At the HSE06 level, Cu2ReCl6 in R-3 shows a theoretical band gap energy Eg of the free-standing monolayer of 2.26 eV.

At the r²SCAN+rVV10 level, rocksalt lanthanum monophosphide in Fm-3m, no. 225 shows a single-axis rms displacement u_rms (La, 298 K) of 0.076 Å and a single-axis rms displacement u_rms (P, 298 K) of 0.084 Å.

At the r²SCAN level, Ba2VN3 in Cmce (at 600 K) shows a median group velocity vg of the heat carriers in the direction of maximum thermal conductivity of 2.3 km s⁻¹ and a median lifetime of phonons carrying heat along the best-conducting direction of 0.48 ps.

According to r²SCAN+rVV10 shifted to the HSE06 gap, orthorhombic BaPb3S4 in Cmmm, no. 65 has a theoretical absorption onset relative to the band gap of 0.23 eV, a direct absorption edge (α = 10 μm⁻¹) of 2.37 eV, a direct absorption coefficient at 589 nm of 5.4 per μm and a limiting efficiency of a 0.5-micrometre-thick solar cell based on the direct absorption spectrum of 27.0 %.